DFT results

| Crystal | Symmetry | System | Functional | Result |
|---|---|---|---|---|
| HfMo2O8 | P4/nnc | temperature: 300 | self-consistent phonons (a learned potential corrected by r2SCAN, on DFT's structure as the potential relaxed it when warm) | vibrational entropy at 300 K by SCPH in a potential corrected to r2SCAN 212 J/(mol K); temperature above which the structure is dynamically stable by SCPH with a machine-learning potential corrected to r2SCAN 0.0 K; SCPH anharmonicity σ at T = 300 K excluding zero-point fluctuations (interatomic potential corrected to the r2SCAN level) 0.18 |
| CsAgCl2 | No. 119 | temperature: 300 | self-consistent phonons (a learned potential corrected by r2SCAN+rVV10, on DFT's structure as the potential relaxed it when warm) | vibrational entropy at 300 K by SCPH in a potential corrected to r2SCAN 190.4 J/(mol K); temperature above which the structure is dynamically stable by SCPH with a machine-learning potential corrected to r2SCAN 0.0 K |
| ZrO(SO4) | I-4m2 | temperature: 300 | self-consistent phonons (a learned potential corrected by r2SCAN, on DFT's structure as the potential relaxed it when warm) | vibrational entropy at 300 K by SCPH in a potential corrected to r2SCAN 120.4 J/(mol K) |
| LiAgI2 | P4/mmm | temperature: 300 | self-consistent phonons (a learned potential corrected by r2SCAN, on DFT's structure as the potential relaxed it when warm) | vibrational entropy at 300 K by SCPH in a potential corrected to r2SCAN 200.4 J/(mol K); temperature above which the structure is dynamically stable by SCPH with a machine-learning potential corrected to r2SCAN 0.0 K |
| SrAlSiH | No. 156 | temperature: 300 | self-consistent phonons (a learned potential corrected by r2SCAN, on DFT's structure as the potential relaxed it when warm) | vibrational entropy at 300 K by SCPH in a potential corrected to r2SCAN 89.6 J/(mol K); temperature above which the structure is dynamically stable by SCPH with a machine-learning potential corrected to r2SCAN 0.0 K |